Computed values

| crystal | space group | system | method | remark | result |
|---|---|---|---|---|---|
| hexagonal LaMn3Ge2 | #194 | - | DFT (r2SCAN) | - | elastic constant (C11) 118 GPa; elastic constant (C12) 72.9 GPa; elastic constant (C13) 37.5 GPa; elastic constant (C33) 133 GPa; elastic constant (C44) 40.9 GPa |
| triclinic LaGdCuTiO6 | #1 | - | HSE06, on the structure from r²SCAN+U | - | electronic permittivity 4.98 |
| rhombohedral CdGaSbS | #160 | Mg at the Ga position | r²SCAN+rVV10 with HSE06 band edges | - | transition level above valence band (0/-1) 0.03 eV; transition level below conduction band (0/-1) 0.88 eV |
| scheelite SrWO4 | I41/a | on the r2SCAN structure | RPA | - | cohesive energy 6.11 eV per atom |
| orthorhombic NiI2F2 | #65 | - | r²SCAN+U+rVV10 | - | field gradient Vzz (Ni) -11.7 ×10²¹ V/m²; field gradient's asymmetry (Ni) 0.01; quadrupole coupling size (Ni) 45.9 MHz; highest NQR line (Ni) 22.9 MHz; field gradient Vzz (I) 69.9 ×10²¹ V/m²; field gradient's asymmetry (I) 0.07 |
| C14H8Br2 | P21 | - | r²SCAN+rVV10 | - | bulk over shear modulus 2.29; longitudinal sound speed 3.09 km/s; transverse sound speed 1.62 km/s; mean sound speed 1.82 km/s; Debye temperature 242 K; minimum lattice thermal conductivity 0.71 W/(m K) |
| trigonal CaAcPuO6 | #163 | - | r²SCAN+U | - | largest spin moment within a sphere 1.25 μB |
| amorphous Sn0.6Si0.4O2–GaN interface | - | - | r²SCAN with hybrid band edges | a learned potential made the glass | hole barrier 1.833 eV |
| Fm-3m Au(100) on P4/nmm BaHI(001) | - | - | r²SCAN+rVV10 with HSE06 band edges | this method failed a lab check: a barrier's change between two metals on one substrate | electron barrier 1.75 eV; hole barrier 1.74 eV |
| triclinic C22H24N4O8 | #2 | - | r²SCAN+rVV10 | - | mean electron mass 5.00 m_e |
| tetragonal Sr2IrCoSi2 | #115 | - | hybrid DFT (HSE06) | - | density of states within about 0.2 eV of the Fermi level 0.361 states/eV per atom |
| V3Te4 | P63/m | - | r²SCAN+rVV10 | - | energy of formation -0.53 eV/atom |